Computed values

rhombohedral Pu2Rh3Ga (R-3m) was studied in r2SCAN meta-GGA, where its abs(m_spin) on Pu (SOC) equals 4.53 μ_B, its abs(m_spin) on Rh (SOC) equals 0.16 μ_B and its total spin mag. moment incl. SO coupling equals 9.59 μB per formula unit.

TiTc(100) [Pm-3m] on an YPo(100) [Fm-3m] substrate was studied in r2SCAN+rVV10, where its work of separation W_sep equals 2.68 J/m², its minimum interfacial distance equals 2.86 Å and its contact potential difference Φ(TiTc) − Φ(YPo) equals 0.756 eV.

Within MS0, tetragonal Ta3Nb2Ag (P4/mmm) is found to have a N(E) within ~0.2 eV of EF of 0.883 states/eV per atom.

Within DFT (PBEsol), rhombohedral ordered HgSi0.25Ge0.75 (R3m) is found to have a volume of 25.5 Å³ per atom.

Within r2SCAN meta-GGA, a neutral N vacancy in Mg3BN3 (P4/mmm) (site 1c at 0.5 0.5 0, N-rich) is found to have a formation energy before geometry optimization of 3.40 eV.

Within r2SCAN meta-GGA, monoclinic PdS2O7 (P2_1/c) (at 300 kelvin) is found to have a 90% thermal conductivity accumulation frequency of 87 cm⁻¹.

orthorhombic Cr2TeSe2 (Immm) was studied in r2SCAN meta-GGA (remark: metallic, and in good metals electrons carry most of the heat), where its K/μ equals 1.81, its speed of sound (longitudinal) equals 4.27 km/s, its shear wave velocity equals 2.41 km/s, its Debye velocity equals 2.68 km/s, its Debye characteristic temperature equals 280 K and its theoretical minimum κL equals 0.62 W/(m·K).

rhombohedral Ca2Al3Si (R-3m) was studied in r2SCAN meta-GGA, where its Al quadrupolar coupling constant CQ (absolute value) equals 5.81 MHz, its highest ν_NQR(Al) equals 1.67 MHz, its EFG Vzz (Si) equals 2.10 ×10²¹ V/m² and its Si-site field-gradient asymmetry parameter equals 0.00.

Within HSE06 hybrid DFT, triclinic SrBi15Ti12O48 (P1) is found to have a calculated E_gap of 0.77 eV.

MgSiO3 post-perovskite (Cmcm) was studied in mBJ (remark: doubtful), where its harmonic mean of the directional hole effective masses equals 1.329 m₀.

Within r2SCAN shifted to the HSE06 gap, monoclinic Sr5Si2N6 (C2/m) is found to have a threshold energy for direct absorption of 1 per micrometer of 3.18 eV, a calculated offset of the absorption onset above the band gap of 0.18 eV, a threshold energy for direct absorption of 10 per micrometer of 4.00 eV, an α at 589 nm (direct transitions only) of 0.00 per μm and an ideal solar cell efficiency for a 0.5 μm thick absorber with direct absorption only of 2.8 %.

amorphous Sn77Zn10Al8Ga5 oxide was studied in r2SCAN with HSE06's shift (remark: a learned potential made the glass), where its calculated Tauc gap equals 2.34 eV and its n at 633 nm equals 2.035.

Within r2SCAN meta-GGA, monoclinic YZn11Al (C2/m) is found to have an enthalpy of formation of -0.20 eV per atom.

Interstitial Li (Li_{i}) in tungstenite (WS2) (P6_3/mmc) was studied in r2SCAN+rVV10 with HSE06 band edges, where its (1+/0) CTL above the VBM equals 1.50 eV and its (1+/0) CTL below the CBM equals 0.08 eV.

Within r2SCAN meta-GGA, orthorhombic Li2Si2O5 (Ccc2) is found to have a lattice vibrational free energy at 50 K of 96 meV/atom, a lattice vibrational free energy at 100 K of 95 meV/atom, a lattice vibrational free energy at 200 K of 90 meV/atom, a lattice vibrational free energy at 298 K of 79 meV/atom, a lattice vibrational free energy at 600 K of 15 meV/atom and a lattice vibrational free energy at 1000 K of -120 meV/atom.

orthorhombic Y3PS2 (Immm) was studied in MS1, where its enthalpy of formation equals -2.05 eV per atom.

Within r2SCAN+rVV10, PbBiO2(NO3) (Cm) is found to have a hole effective mass along [010] of 0.85 m₀, a hole effective mass along the a axis of 4.1 m₀ and a hole effective mass along [001] of 4.5 m₀.

Within HSE06 with spin–orbit coupling, n-type carriers in monoclinic Sr3CaHf4O12 (Pm) is found to have a Seebeck coefficient α for a doping density of 1e+18/cm³ at 900 K of -662 μV K⁻¹, a Seebeck coefficient α for a doping density of 1e+19/cm³ at 900 K of -465 μV K⁻¹, a Seebeck coefficient α for a doping density of 1e+20/cm³ at 900 K of -277 μV K⁻¹ and a Seebeck coefficient α for a doping density of 1e+21/cm³ at 900 K of -128 μV K⁻¹.

cubic NbMoZn4 (F-43m) was studied in r2SCAN meta-GGA, where its plasma energy ħω_p equals 3.54 eV, its root mean square (RMS) electron velocity on the Fermi surface equals 4.02 ×10⁵ m/s and its ρ·λ equals 17.0 ×10⁻¹⁶ Ω m².

Within r2SCAN+rVV10, ZrBr2Cl2 (P2/c) is found to have a shortest Zr–Br bond length of 2.48 Å and a shortest Zr–Cl bond length of 2.50 Å.

Within r2SCAN+U, triclinic Cs5NiO2(O2)2 (P-1) is found to have an enthalpy of formation of -1.22 eV per atom.

orthorhombic K4Ag2InAlAs4 (I222) (temperature: 300) was studied in Boltzmann equation in PET-MAD, on a structure that the potential relaxed and DFT didn't, where its proportion of lattice thermal conductivity due to interband phonon tunnelling at 300 K (Boltzmann transport, machine-learned interatomic potential) equals 29.00 %, its relative contribution of four-phonon processes to the scattering of heat-carrying modes at 300 K, from the Boltzmann transport equation with a machine-learned potential equals 18.0 %, its cutoff MFP giving half of the total lattice thermal conductivity at 300 K by the BTE with a machine-learned force field equals 10.3 nm, its κ_lat (a axis, 300 K, MLIP-BTE) equals 0.53 W/(m·K), its b-axis lattice thermal conductivity at 300 K (machine-learned interatomic potential, phonon BTE) equals 0.47 W/(m·K) and its κL along c at 300 K (MLIP-BTE) equals 0.56 W/(m·K).

HfMoTi2N4 (Pmm2) was studied in DFT (PBEsol), where its min. optical phonon freq. at Γ (imag. as negative) equals 181.5 cm⁻¹, its electron-phonon coupling constant λ equals 0.424 and its electronic mean free path at T = 300 K equals 4.296 nm.

skinnerite (Cu3SbS3) was studied in r2SCAN meta-GGA, where its calculated E_gap equals 1.03 eV. Experimentally, Cu3SbS3 (phase not stated) has a band gap of 1.83 eV (approximate value).